Calculated properties

Task: estimate the LDA result for cubic ZnS (No. 216) (lattice fixed to that of ZnSe).
Answer: reciprocal of the direction-averaged inverse hole effective mass 0.299 mₑ
In the lab, unstrained ZnS (zincblende, F-43m) shows a hole mass of 0.59 m_e (300 K).

Task: estimate the PBE result for orthorhombic Y7Au2Te2 (No. 44).
Answer: net magnetic moment μ 0.00 Bohr magnetons per atom

Q: What does PBE give for orthorhombic KMn3O6 (No. 63)?
A: The net magnetic moment μ is 0.80 Bohr magnetons per atom.

Q: What does a learned potential give for orthorhombic KCd2 (No. 74)?
A: The relative energy of the lowest competing CSP structure (this crystal = 0, both MLIP-relaxed) is -16 meV per atom.